DFT results

At the DFT (PBEsol) level, Cd2SSe (space group C2/m) (remark: doubtful: it relaxed to a cell whose proportions differ from the given one's by over 8%) shows a volume of the conventional unit cell (8 atoms) of 168.3 Å³.
According to SevenNet-0 (machine-learned potential), Bi3ZnMn2Sr2 (space group I4mm, no. 107) has a conventional cell volume of 474.0 Å³, a number of formula units Z of 2 and a volume per atom of 29.62 Å³.
At the DFT (PBE) level, Ag5NiSn2 (space group Pmm2) shows a volume of the unit cell (8 atoms) of 146.3 Å³.
At the r2SCAN+rVV10 level, Bi25TlO39 (space group P1, no. 1) shows a unit cell volume of 1059 Å³ and a number of formula units Z of 1.
At the DFT (PBEsol) level, Pt2MoSi3 (space group Pmc21, no. 26) shows a volume of the unit cell (Z = 2) of 174.3 Å³.
At the r2SCAN-L level, Bi3AuO6 (space group P2/m, no. 10) shows a unit cell volume of 156.1 Å³ and a number of formula units Z of 1.
At the PET-OMat-S+D3(BJ) (machine-learned potential) level, MoW2S5Se (space group Cm, no. 8) shows a unit cell volume (Z = 2) of 323.2 Å³.
At the DFT (PBEsol) level, Sn2InPd2Au (space group P-3m1, no. 164) shows a unit cell volume of 116.2 Å³ and a number of formula units Z of 1.
According to DFT (r2SCAN), Ra2LaBiO6 (space group I4/m) has a volume of the unit cell (Z = 2) of 352.0 Å³.
According to DFT (r2SCAN), W5Ta4Hf (space group P4/mmm, no. 123) has a unit cell volume of 171.3 Å³ and a number of atoms in the cell of 10.
At the SOGGA level, Hf4Al2Si3Ge (space group Cm) shows a unit cell volume of 330.7 Å³ and a number of formula units Z of 2.
According to r2SCAN+rVV10, Pb2Ru2YLaSi2 (space group P-1, no. 2) has a unit cell volume (16 atoms) of 342.9 Å³ and a volume per atom of 21.43 Å³.
At the DFT (PBEsol) level, IrRb2Br5 (space group P4/mmm, no. 123) shows a cell volume V (Z = 1) of 268.3 Å³.
At the DFT (r2SCAN) level, ZnAuPd6 (space group P4/mmm, no. 123) shows a conventional cell volume (Z = 1) of 120.1 Å³ and a volume per atom of 15.01 Å³.
At the DFT (r2SCAN) level, WHf2CaO8 (space group Cmmm, no. 65) shows a conventional cell volume (Z = 2) of 303.1 Å³ and a volume per atom of 12.63 Å³.
At the PBEsol+U level, AlFeLa2O6 (space group Fm-3m, no. 225) (remark: doubtful) shows a unit cell volume (Z = 4) of 448.7 Å³ and a volume per atom of 11.22 Å³.
According to DFT (r2SCAN), Sn4CdTe5 (space group I4/mmm, no. 139) has a unit cell volume of 628.8 Å³, a number of formula units Z of 2 and a volume per atom of 31.44 Å³.
At the DFT (r2SCAN) level, Co9Cr2Ti (space group P4/mmm, no. 123) shows a volume of the conventional unit cell (12 atoms) of 125.8 Å³.
According to mBEEF, MoZrC2 (space group R3m, no. 160) has a unit cell volume (hexagonal axes) of 138.3 Å³ and a number of formula units Z of 3.
According to DFT (PBEsol), ThK4Se4 (space group C2/m, no. 12) has a volume of the conventional unit cell (18 atoms) of 649.8 Å³.
According to r2SCAN+U, Ti3Cs4F12 (space group Immm, no. 71) has a conventional cell volume (38 atoms) of 672.2 Å³.
According to DFT (PBEsol), AlCr4 (space group I4/m, no. 87) has a unit cell volume (Z = 2) of 116.6 Å³.
At the DFT (r2SCAN) level, GaZn4PS4 (space group I-4, no. 82) shows a conventional cell volume of 398.0 Å³, a number of atoms in the cell of 20 and a volume per atom of 19.90 Å³.
At the rVV10 level, NbPtS2Se2 (space group P-3m1) shows a volume of the unit cell of 129.2 Å³, a number of atoms in the cell of 6 and a volume per atom of 21.54 Å³.